crystal; symmetry; system; theory; result
Pd5Zn2In2; P4/mmm; spin-orbit: if heavy; r2SCAN meta-GGA; ρ(300 K) for 8 nm × 8 nm wire (r2SCAN, SOC-corrected where applicable) 17.0 μΩ·cm
Ti₂SiC MAX phase; -; spin-orbit: if heavy; r2SCAN meta-GGA; ρ(300 K) for 8 nm × 8 nm wire (r2SCAN, SOC-corrected where applicable) 26.3 μΩ·cm
Ti₅ZrC₆; C2/m; -; r2SCAN meta-GGA; "ρ(300 K) for 8 nm × 8 nm wire (r2SCAN, SOC-corrected where applicable) 46.7 μΩ·cm; Drude relaxation time at 300 K (r2SCAN, with any spin-orbit correction) 24.6 fs; resistivity due to phonon scattering at 77 K, calculated with Ziman's formula 0.58 μΩ·cm; ħω_p (r2SCAN, incl. any SOC correction) 3.65 eV; relative increase in electron-phonon resistivity with temperature at 300 K in r²SCAN (spin-orbit correction included, if any) 0.530 % per K; r2SCAN electrical resistivity anisotropy ratio (max/min, including any SOC correction) 1.03"
Sc2SiBSe; P63/mmc; spin-orbit: if heavy; r2SCAN meta-GGA; ρ(300 K) for 8 nm × 8 nm wire (r2SCAN, SOC-corrected where applicable) 27.5 μΩ·cm